First-principles data

With r2SCAN, we obtain for Ag1 Mn1 Se4 Zn2 (space group I-42m, No. 121) a shear modulus of 15.4 GPa, a Young's modulus of 42.4 GPa, a Poisson ratio of 0.38, a density of 5.30 g/cm³, a hydrostatic bulk modulus of 58.3 GPa and a universal anisotropy index of 1.2.
With r2SCAN, we obtain for ScMg2Cu (space group I4/mmm) a density of 3.34 g/cm³, an energy above competing phases of 17 meV/atom, a cohesive energy of 2.96 eV/atom and a states at Fermi level of 0.70 per eV per atom.
With r2SCAN, we obtain for Al1 C2 Hf4 In1 (space group P-3m1, No. 164) an interband ε2 (3 eV) of 14 and an interband ε2 (5 eV) of 9.1.
Calculations on Ir1 K2 O4 Rb2 (space group C2/m, No. 12) with r2SCAN yield a nearest neighbours (Ir–O) of 1.92 Å, a nearest neighbours (K–O) of 2.64 Å and a nearest neighbours (Rb–O) of 2.85 Å.